Crystal	Symmetry	Case	Method	Oxygen vacancy energy E_vac with the random-phase approximation (RPA) correction [eV]
NiIrO4	Cmmm	neutral oxygen vacancy defect (Vac_{O})	r2SCAN with the RPA's correction	2.44